Simulation summary

crystal  space group  theory  remark  result
SiYAlOx glass (Si:Y:Al = 47:31:22)  -  r2SCAN with HSE06's shift  a learned potential made the glass  calculated Tauc gap 6.322 eV; refractive index at 633 nm 1.694
francium vanadium iodide Fr2VI6  No. 166  r2SCAN+U+rVV10  -  wavelength (dip in reflectance) 400 nm; reflectance (dip in reflectance) 10 %